Simulation summary

Compound & Symmetry & Method & Remark & Magnetic moment per formula unit [μB] \\
\hline
CsRbPo2O5 & Amm2 & r²SCAN & - & 0.00 \\
Mn6Hg2CN & P4/mmm & TPSS & another spin order may be lower & 19.22 \\
Cr3WTi2C6 & C2/m & TASK & another spin order may be lower & 6.60 \\
monoclinic Bi2Si2O7 & C2/m & BEEF-vdW & - & 0.00 \\